Simulation summary

FeNbMo2Se8 [Pmm2] was studied in r2SCAN+rVV10, where its states at the Fermi level per eV per atom of its element (Fe 3d) equals 0.52, its states at the Fermi level per eV per atom of its element (Nb 4d) equals 0.064, its states at the Fermi level per eV per atom of its element (Mo 4d) equals 0.043 and its states at the Fermi level per eV per atom of its element (Se 4p) equals 0.12.
Within r2SCAN shifted to the HSE06 gap, Y2GeMoO8 [I-4] is found to have an onset of direct absorption at 1 per μm of 4.03 eV, a calculated onset above band gap of 0.15 eV, an onset of direct absorption at 10 per μm of 4.10 eV, a direct absorption at 589 nm of 0.00 per μm and an efficiency of an ideal solar cell 0.5 μm thick by direct absorption of 0.0 %.
Y3Ag4Si4 [Immm] was studied in DFT-r2SCAN, where its states at the Fermi level per eV per atom of its element (Y 4d) equals 0.38, its states at the Fermi level per eV per atom of its element (Ag 4d) equals 0.055 and its states at the Fermi level per eV per atom of its element (Si 3p) equals 0.18.
NiPtZn2 [I4/mmm] was studied in DFT-r2SCAN, where its width of hyperbolic range equals 0.00 eV and its mean interband ε2 from 800 to 2500 nm equals 20.
Ce2NpN2Se2 [C2/m] was studied in DFT-r2SCAN, where its magnetic moment equals 0.71 μB per atom.
Carbon substituting for oxygen in Y3O4Br [Cmcm] (site 8f at 0 0.27 0.09, in the growth that favours it most) was studied in r2SCAN with HSE06 band edges (remark: further charges may be stable), where its formation energy with Fermi level at valence band top (charge +4) equals -4.98 eV, its formation energy with Fermi level at valence band top (charge +3) equals -3.85 eV, its formation energy with Fermi level at valence band top (charge +2) equals -1.98 eV, its formation energy with Fermi level at valence band top (charge +1) equals 0.56 eV, its formation energy with Fermi level at valence band top (charge 0) equals 3.80 eV and its formation energy with Fermi level at valence band top (charge -1) equals 7.21 eV.
Within DFT-PBEsol, Al8Ge [I4/mmm] is found to have a volume of 16.4 Å³ per atom.
MoO3 [Cmcm] was studied in HSE06 + SOC, where its undoped Seebeck coefficient (600 K) equals -658 μV/K and its undoped Seebeck coefficient (900 K) equals -451 μV/K.
Within DFT-r2SCAN, the (101) surface of PdPt2 [I4/mmm] (a half-occupied layer of Pd termination above Pt) is found to have a surface energy of 1.87 J/m².
Within DFT-r2SCAN, Ag2HfTiO5 [P-1] is found to have a calculated band gap of 2.08 eV.
SrZn5 [P6/mmm] was studied in DFT-r2SCAN, where its formation energy equals -0.23 eV per atom.
Within DFT-r2SCAN, Zn impurity on the Ga site at the Pd(001)/GaN(0001) interface (0.71×10¹⁴ per cm²) (remark: the reference site may not be converged; an idealized interface; this method failed its lab check on Si and Ge) is found to have a segregation energy (from the interior of GaN) of -0.71 eV.
Hole carriers in CdSnAsP [I212121] was studied in HSE06 + SOC, where its Seebeck coefficient at 900 K (doping 1e+18 per cm³) equals 546 μV/K, its Seebeck coefficient at 900 K (doping 1e+19 per cm³) equals 447 μV/K, its Seebeck coefficient at 900 K (doping 1e+20 per cm³) equals 262 μV/K and its Seebeck coefficient at 900 K (doping 1e+21 per cm³) equals 115 μV/K.
Within r2SCAN + SOC, C16H8O8Th [C2/c] is found to have a r2SCAN gap with the coupling of 3.16 eV.
BaMg5Sb4 [P-3m1] was studied in r2SCAN+rVV10, where its bulk over shear modulus equals 2.15, its longitudinal sound speed equals 4.08 km/s, its transverse sound speed equals 2.19 km/s, its mean sound speed equals 2.44 km/s, its Debye temperature equals 237 K and its minimum lattice thermal conductivity equals 0.50 W/(m K).
CaZrRuO6 [P-31c] was studied in DFT-r2SCAN, where its Curie temperature equals 224 K, its mean field temperature equals 286 K, its Curie Weiss temperature equals 286 K and its magnon bandwidth equals 101 meV.